{"compound": "a-Al2O3 with a crystalline AgW metal gate, with 2 interfacial O atoms per nm²", "method": "DFT-r2SCAN", "remark": "a learned potential made the glass", "vacuum work function of the electrode cleaved from the insulator [eV]": 4.662, "unrelaxed work of separation [J/m^2]": 1.682}
{"compound": "a-ZrO2 with a NiTi metal gate", "method": "DFT-r2SCAN", "remark": "a learned potential made the glass", "vacuum work function of the electrode cleaved from the insulator [eV]": 3.548, "unrelaxed work of separation [J/m^2]": 3.798}
{"compound": "HfMo on amorphous Al2O3", "method": "DFT-r2SCAN", "remark": "a learned potential made the glass", "vacuum work function of the electrode cleaved from the insulator [eV]": 3.552, "unrelaxed work of separation [J/m^2]": 3.662}
{"compound": "a-HfO2 with a Hf3Mn metal gate", "method": "DFT-r2SCAN", "remark": "a learned potential made the glass", "vacuum work function of the electrode cleaved from the insulator [eV]": 3.497, "unrelaxed work of separation [J/m^2]": 3.878}